DFT results

Q: What does PET-OMat-S (machine-learned potential) give for SnPt3Ge2 (space group P6/mmm) (remark: doubtful: it relaxed to a cell whose proportions differ from the given one's by over 8%)?
A: The unit cell volume is 115.3 Å³, the number of atoms in the cell is 6 and the volume per atom is 19.22 Å³.

Task: estimate the LDA result for Mg3Cu3As4 (magnesium copper arsenide) (space group P-43m, #215).
Answer: unit cell volume 192.8 Å³, number of formula units Z 1 and volume per atom 19.28 Å³

Q: What does r²SCAN give for dititanium trioxide (space group R-3c, #167)?
A: The volume of the unit cell (hexagonal axes, Z = 6) is 309.4 Å³ and the volume per atom is 10.31 Å³.

Q: What does PBE0 give for diiridium trisulfide (space group Pbcn, #60)?
A: The volume of the unit cell is 311.6 Å³ and the number of atoms in the cell is 20.

Q: What does r2SCAN+D3(BJ) give for boron monophosphide (space group R-3m, #166)?
A: The unit-cell volume (hexagonal axes) is 138.4 Å³ and the number of atoms in the cell is 12.

Task: estimate the PET-OMat-S (machine-learned potential) result for γ-copper monochloride.
Answer: cell volume V 157.8 Å³ and number of atoms in the cell 8

Task: estimate the LDA result for chromium diselenide (space group P-3m1, #164).
Answer: unit cell volume (3 atoms) 54.85 Å³

Task: estimate the GGA-PBE result for Ba2ZnOsO6 (space group Fm-3m).
Answer: unit-cell volume (40 atoms) 545.7 Å³

Task: estimate the GGA-PBEsol result for LaAuSbBi (space group Pmm2, #25).
Answer: volume of the unit cell (Z = 2) 208.8 Å³

Q: What does r²SCAN give for intermetallic Y4Pt4Ga (space group C2/m, #12)?
A: The volume of the unit cell is 389.3 Å³ and the number of formula units Z is 2.

Task: estimate the r2SCAN+D3(BJ) result for Mg6Te5Se (space group P31m, #157).
Answer: conventional cell volume (12 atoms) 381.2 Å³

Task: estimate the r2SCAN+U result for Fe8Si3O16 (space group Cm).
Answer: cell volume 556.2 Å³ and number of formula units Z 2

Task: estimate the HSE06 result for scandium(III) nitride (space group P4_2/mnm, #136).
Answer: unit-cell volume 118.8 Å³ and number of atoms in the cell 8

Q: What does GGA-PBEsol give for CoIn2TiO6 (cobalt indium titanium oxide) (space group R3, #146)?
A: The unit cell volume (hexagonal axes, Z = 3) is 339.0 Å³.

Q: What does r²SCAN give for NaLi2BiI6 (sodium lithium bismuth iodide) (space group R3, #146)?
A: The conventional cell volume (hexagonal axes) is 1083 Å³ and the number of formula units Z is 3.

Q: What does r²SCAN give for CrNi6Zn (space group P4/mmm)?
A: The cell volume (Z = 1) is 87.52 Å³ and the volume per atom is 10.94 Å³.